## Mg3Ru2O9 (P-1)
r2SCAN with independent particles and HSE06's gap, at long wavelengths results
long-wave birefringence by independent particles: 0.403
long-wave refractive index by independent particles: 2.52